DFT results

## SrSc2Pd3 (No. 123)
r²SCAN results
reflectivity at 450 nm: 37 %
reflectivity at 550 nm: 49 %
reflectivity at 633 nm: 59 %
reflectivity at 650 nm: 61 %

## Ag3InGa2Se6 (No. 82), Vac_Ga defect, site 2b, x/a = 0, y/b = 0, z/c = 0.5
r²SCAN+rVV10 with HSE06 band edges results
(-/2-) charge transition level above the VBM: 0.78 eV
(-/2-) charge transition level below the CBM: 0.48 eV
(2-/3-) charge transition level above the VBM: 1.09 eV
(2-/3-) charge transition level below the CBM: 0.18 eV

## AgLaY (No. 63)
PBEsol results
incompressibility: 46 GPa

## Sr2HfSnO6 (No. 14)
r²SCAN results
phonon contribution to the Helmholtz free energy (T = 50 K): 57 meV/atom
phonon contribution to the Helmholtz free energy (T = 100 K): 55 meV/atom
phonon contribution to the Helmholtz free energy (T = 200 K): 44 meV/atom
phonon contribution to the Helmholtz free energy (T = 298 K): 24 meV/atom
phonon contribution to the Helmholtz free energy (T = 600 K): -74 meV/atom
phonon contribution to the Helmholtz free energy (T = 1000 K): -261 meV/atom

## Pd4GaSn (Pmn21)
OFR2 results
magnetic moment: 0.00 Bohr magnetons per atom

## ZnNi2GeO5 (No. 5)
r²SCAN+U results
maximum atomic magnetic moment μ_max: 1.69 Bohr magnetons
saturation magnetization: 0.00 T
FM stabilisation energy against the most favourable competing order: -51 meV per magnetic atom

## BaLaCuSe2S (No. 63)
r²SCAN+rVV10 results
formation energy from the elements: -1.92 eV atom⁻¹

## IrGe (Pnma)
revTPSS results
density ρ: 14.40 g/cm3
N(EF): 0.53 per eV per atom